First-principles data

crystal; symmetry; system; method; remark; result
Cs3HSe2O8 phase III; -; holes; HSE06 with spin–orbit coupling; The holes are so heavy that they may hop rather than move in bands, which the calculation assumes; "Seebeck coefficient at 600 K and a carrier concentration of 1e+18 cm⁻³ 847 μV K⁻¹; Seebeck coefficient at 600 K and a carrier concentration of 1e+19 cm⁻³ 649 μV K⁻¹; Seebeck coefficient at 600 K and a carrier concentration of 1e+20 cm⁻³ 451 μV K⁻¹; Seebeck coefficient at 600 K and a carrier concentration of 1e+21 cm⁻³ 253 μV K⁻¹"
PdAg4Au4; I4/mmm; -; r2SCAN; -; "interband part of Im ε(ω) at a photon energy of 3 eV 6.8; interband part of Im ε(ω) at a photon energy of 5 eV 4.5"
FeTaO4; F222; -; SOGGA11-X; -; total magnetic moment per atom 0.00 μB per atom
TiNi9Ga2; P4/mmm; -; r2SCAN; -; "μ_0M_s 0.15 T; DOS spin polarization at EF -73 %"